First-principles data

DFT-PBEsol gives CaCu$_{2}$NaSb$_{4}$ (P4mm) (wavelength: 633, thickness: 10) a reflectance contrast between polarisations at 633 nm of 27 points.
DFT (r2SCAN) predicts that KCu8Se8 (Cmmm) (wavelength: 633, thickness: 10) has a reflectance contrast between polarisations at 633 nm of 50 points.